Computed values

DFT-PBEsol predicts that orthorhombic In2Ga2SeTe3 [Pmm2] has a unit cell volume (8 atoms) of 205.4 Å³.